Calculated properties

Task: estimate the r²SCAN result for BiCoSc₄ (#15).
Answer: cell volume 541.4 Å³ and number of atoms in the cell 24

Task: estimate the r2SCAN+U+rVV10 result for Mn3Br7Cl (P3m1).
Answer: cell volume (Z = 1) 291.2 Å³

Q: What does PBE+D3(BJ) give for ScSb3STe5 (R3m)?
A: The cell volume (hexagonal axes) is 873.7 Å³, the number of formula units Z is 3 and the volume per atom is 29.12 Å³.

Task: estimate the HSE result for O₅Si₂Sr (#64).
Answer: cell volume (64 atoms) 657.3 Å³

Task: estimate the HSE result for AlGa₂Pt₃Y₆ (#5).
Answer: cell volume 554.4 Å³, number of formula units Z 2 and volume per atom 23.10 Å³

Task: estimate the PBE+U result for F₁₈Li₆TiV₂ (#5).
Answer: cell volume 614.0 Å³ and number of formula units Z 2

Q: What does GGA-PBEsol give for D023 Al₃Zr?
A: The cell volume (Z = 4) is 273.1 Å³ and the volume per atom is 17.07 Å³.

Q: What does r²SCAN give for CHg₄Sc₃ (#71)?
A: The cell volume is 325.4 Å³ and the number of formula units Z is 2.